Computed values

## CuScSnSe3 (P21/m)
r2SCAN results
energy above hull: 51 meV/atom
cohesive energy: 4.10 eV/atom
density: 5.65 g/cm³
formation energy with spin-orbit coupling: -0.967 eV/atom

## Mg4CsP3 (P4/mmm)
r2SCAN+rVV10 results
bulk modulus: 35 GPa

## NaGe3P3 (Pmc2_1)
r2SCAN results
vibrational free energy (50 K): 40 meV/atom
vibrational free energy (100 K): 37 meV/atom
vibrational free energy (200 K): 21 meV/atom
vibrational free energy (298 K): -4 meV/atom
vibrational free energy (600 K): -123 meV/atom
vibrational free energy (1000 K): -340 meV/atom

## In2Ga3P4As (Cm), at 2 GPa
HSE06 results
volume: 22.2 Å³/atom

## SnCu4 (I4/m), (001) in-plane biaxial strain of +0.8%
PET-MAD-S 1.6 (machine-learned potential) results
energy relative to the unstrained cell: 0.360 meV/atom
mean in-plane stress, positive in tension: 0.335 GPa

## 1L-WS2 contacted by Rh(110)
r2SCAN+rVV10 results
unrelaxed work of separation: 1.806 J/m²
spacing: 2.152 Å
work function of the contact: 4.475 eV

## NaBrF2 (P6_3/mmc), [0001] axis strained uniaxially by -1%
r2SCAN results
lowest optical phonon at the zone centre (negative if imaginary): -44.61 cm⁻¹
mean electronic relative permittivity: 2.365
long-wavelength refractive index (mean over directions): 1.538
birefringence (extraordinary less ordinary index): 0.266

## Au4Sc (I4/m), uniaxially strained by +2.4% along [110], zero transverse strain
WC results
calculated band gap: 0.00 eV

## CaKAt3 (P6_3/mmc)
DD-r2SCANH results
calculated band gap: 4.34 eV

## InAsSe3 (Cmc21), N on Se's site, site 4a at 0 0.42 0.32
HSE06 results
transition level above valence band (0/-1): 0.01 eV
transition level below conduction band (0/-1): 1.21 eV

## Ni10ErSi2 (P4/nmm)
r2SCAN results
nearest neighbours (Ni–Si): 2.29 Å
nearest neighbours (Ni–Ni): 2.38 Å
nearest neighbours (Er–Ni): 2.85 Å

## CuSc3O (Cmcm)
PBEsol results
density of states within about 0.4 eV of the Fermi level: 0.813 states/eV per atom

## GeSiO4 (P3121), O 1s core level, reference: IrO2, in space group 136
r2SCAN results
binding energy from the valence band top: 529.08 eV
binding energy shift: -0.92 eV
initial state part of the shift: -3.82 eV
screening part of the shift: 2.90 eV

## Cd2CuCl6 (C2/m)
HSE06 results
calculated layer band gap: 2.37 eV

## Sc3Zr2Ag (P4/mmm)
r2SCAN results
reflectance (450 nm): 53 %
reflectance (550 nm): 55 %
reflectance (633 nm): 56 %
reflectance (650 nm): 56 %

## Zr2ON2 (P1)
r2SCAN results
energy above hull: 6 meV/atom
cohesive energy: 7.16 eV/atom
density: 5.76 g/cm³

## glassy Fe80Nb8B12 (at.%)
r2SCAN results
remark: a learned potential made the glass
harmonic heat capacity (500 K): 0.446 J/(g K)
harmonic heat capacity (600 K): 0.452 J/(g K)

## BaPtAgBi2 (P4/nmm)
r2SCAN+rVV10 results
states at the Fermi level per eV per atom of its element (Ba 5d): 0.21
states at the Fermi level per eV per atom of its element (Pt 5d): 0.24
states at the Fermi level per eV per atom of its element (Ag 4d): 0.047
states at the Fermi level per eV per atom of its element (Bi 6s): 0.021
states at the Fermi level per eV per atom of its element (Bi 6p): 0.35

## Ca5ZnO6 (C2/m)
r2SCAN results
electron mass (along c): 0.43 m_e
electron mass (normal to the bc plane): 0.44 m_e
electron mass (along b): 0.46 m_e

## CuPSe3 (R-3)
r2SCAN+rVV10 results
exfoliation energy: 18.4 meV/Å²
exfoliation energy: 60 meV/atom
exfoliation energy from a better stacking: 18.6 meV/Å²
layer states at Fermi level: 0.41 per eV per atom
layer work function: 5.51 eV

## YAg2CsCl6 (R3)
r2SCAN+rVV10 results
volume: 27.6 Å³/atom

## YLa5P6 (C2/m)
r2SCAN+rVV10 results
shear modulus: 50.1 GPa
Young's modulus: 124 GPa
Poisson ratio: 0.24
density: 4.99 g/cm³
hydrostatic bulk modulus: 79.6 GPa
universal anisotropy index: 0.60

## BaPt2Ga4 (Immm)
r2SCAN results
superconducting gap: 0.029 meV
London penetration depth: 45 nm
coherence length: 4000 nm
Sommerfeld coefficient with phonon enhancement: 7.7 mJ/(K² mol of formula units)
states of both spins at Fermi level: 0.33 per eV per atom
plasma energy: 5.1 eV

## NbYCa2O6 (C2/m)
HSE06 results
calculated band gap: 4.81 eV

## Sn5In3Li3 (P-43m)
HSEsol results
volume: 26.2 Å³/atom

## kawazulite (Bi2Te2Se), [11-20] axis strained uniaxially by +3%
rVV10 results
volume: 34.3 Å³/atom

## hexagonal antiperovskite Ba3SbN (P63/mmc)
r2SCAN+rVV10 results
lattice thermal conductivity in its best direction at 300 K by the Boltzmann equation in r2SCAN: 2.67 W/(m K)

## ZnFe6 (R-3m), (11-23) slab
r2SCAN results
work function: 4.23 eV

## MoTe2O7 (P2_1/c)
r2SCAN results
nearest neighbours (Mo–O): 1.71 Å
nearest neighbours (Te–O): 1.87 Å

## AlAuHf2 (P4/mmm)
r2SCAN results
mean Bader basin volume (Hf): 16.5 Å³
mean Bader basin volume (Au): 22.8 Å³
mean Bader basin volume (Al): 19.3 Å³

## AlAu4Mn (C2/m)
r2SCAN results
states at the Fermi level: 0.25 per eV per atom

## Ti2O3F (Pnnm)
r2SCAN+U results
elastic constant (C11): 345 GPa
elastic constant (C12): 197 GPa
elastic constant (C13): 138 GPa
elastic constant (C22): 302 GPa
elastic constant (C23): 136 GPa
elastic constant (C33): 367 GPa